DFT results

Crystal  Space group  Case  Theory  Result
As2 B3 In1 Sb2  P-4m2  cell parameters taken from InB3P2Sb2  HSE  lowest Γ-point phonon frequency excluding acoustic modes (imaginary reported as negative) 53.89 cm^-1
Li3 Rh4 W1  I4/mmm  -  r²SCAN  nearest-neighbour Li–Rh distance 2.51 Å; nearest-neighbour W–Rh distance 2.57 Å